DFT results

r2SCAN predicts that rock-salt niobium carbide (+0.8% (111) biaxial strain) has a minimum optical phonon frequency ω_min at the Γ point (imaginary modes negative) of 498.3 cm⁻¹.
PBE0@PBE predicts that Al2PSb (P-4m2) has a calculated Eg^dir of 1.874 eV.